Computed values

crystal, space group, system, method, result, experiment
TiSSe, R3m, "freestanding sheet, 3-layer-thick film", PBE+D3(BJ), cleaving energy 0.50 J/m^2, -
BiTeI, C2/m, -, r²SCAN+rVV10, mass per unit volume 6.87 g cm⁻³; decomposition energy (negative if stable) 32 meV/atom; crystal binding energy relative to isolated atoms 2.55 eV atom⁻¹, BiTeI (P3m1): density = 6.91 g/cm³ (experimental density)
KNiCoSe2, I-4m2, -, r2SCAN meta-GGA, magnetic polarization J 0.00 T; magnitude of the spin polarization at the Fermi level 0.0 %; energy change from FM to the most stable non-FM ordering -4.7 meV per magnetic atom, -
barium thorium tin oxide Ba2ThSnO6, R-3, -, r2SCAN meta-GGA, magnetic moment 0.00 μB per atom, -
LaNiC2, Amm2, -, r²SCAN+rVV10, magnetic moment 0.00 μB per atom, -
NiAs-type BaO, -, -, r²SCAN+rVV10, calculated minimum direct band gap 2.86 eV, "BaO (NaCl type, Fm-3m): smallest direct gap = 3.98 eV (single crystal, 2 K, direct gap at X point)"
3C-SiC, F-43m, +4.5% biaxial strain in the (110) plane, GGA-PBE, calculated minimum direct energy gap 3.850 eV, "unstrained SiC (cubic, F-43m): smallest direct gap = 6.0 eV (300 K)"
nickel zinc carbide Ni3ZnC, Pm-3m, -, r2SCAN meta-GGA, mass per unit volume 8.10 g cm⁻³; crystal binding energy relative to isolated atoms 4.66 eV atom⁻¹; total DOS at the Fermi energy 0.89 per eV per atom, -